{"compound": "EuPrCoGa7", "space_group": "P4mm", "method": "PBE+U", "unit cell volume (10 atoms) [Å³]": 198.9}